DFT results

Q: What does DFT-PBEsol give for rhombohedral CuO$_{2}$Br (space group R-3m)?
A: The unit cell volume (hexagonal axes, Z = 3) is 150.4 Å³.

Q: What does DFT (LDA) give for MnCl2 (space group C2/m)?
A: The unit cell volume (Z = 2) is 123.1 Å³ and the volume per atom is 20.52 Å³.

Task: estimate the PET-OMAD-S (machine-learned potential) result for chalcopyrite CdSnAs2 (space group I-42d).
Answer: unit cell volume (Z = 4) 448.0 Å³

Task: estimate the DFT (r2SCAN) result for monoclinic Si$_{2}$B$_{2}$O$_{7}$ (space group C2).
Answer: unit cell volume 245.1 Å³ and number of formula units Z 2

Q: What does DFT (r2SCAN) give for triclinic ZnAgBaO$_{3}$ (space group P1)?
A: The unit cell volume is 214.1 Å³ and the number of formula units Z is 2.

Task: estimate the r2SCAN+rVV10 result for Tl2SnAs2O6 (space group P-3m1).
Answer: unit cell volume 182.5 Å³ and number of formula units Z 1

Q: What does DFT-PBE give for orthorhombic Fe$_{2}$V$_{5}$B$_{12}$ (space group Immm)?
A: The unit cell volume is 298.7 Å³ and the number of atoms in the cell is 38.

Q: What does DFT (r2SCAN) give for tetragonal ZnPt$_{2}$Sc (space group I4/mmm)?
A: The unit cell volume (Z = 2) is 125.0 Å³.

Task: estimate the AM05 result for TiPdS2 (space group P-6m2).
Answer: unit cell volume 69.18 Å³, number of formula units Z 1 and volume per atom 17.29 Å³

Task: estimate the DFT (r2SCAN) result for monoclinic MnSbO$_{4}$ (space group P2$_{1}$/c).
Answer: unit cell volume 131.3 Å³, number of formula units Z 2 and volume per atom 10.94 Å³

Q: What does optB88-vdW give for hexagonal WSeTe (space group P6$_{3}$mc)?
A: The unit cell volume (Z = 2) is 145.0 Å³.

Q: What does DFT (r2SCAN) give for YFe6Ge6 (space group P6/mmm)?
A: The unit cell volume is 185.9 Å³, the number of formula units Z is 1 and the volume per atom is 14.30 Å³.

Task: estimate the DFT-PBEsol result for orthorhombic MnGaCu$_{2}$Se$_{4}$ (space group Aem2) (remark: not the ground state).
Answer: unit cell volume (32 atoms) 685.4 Å³ and volume per atom 21.42 Å³

Q: What does DFT (r2SCAN) give for tetragonal Nb$_{2}$La$_{2}$O$_{7}$Br$_{2}$ (space group P4$_{2}$/m)?
A: The unit cell volume (Z = 4) is 869.4 Å³.

Q: What does r2SCAN+D4 give for CsCl-type AuSc?
A: The unit cell volume is 38.36 Å³ and the number of formula units Z is 1.

Q: What does hybrid DFT (HSE06) give for tetragonal Cr$_{2}$AgScO$_{8}$ (space group I-4m2)?
A: The unit cell volume is 300.4 Å³ and the number of atoms in the cell is 24.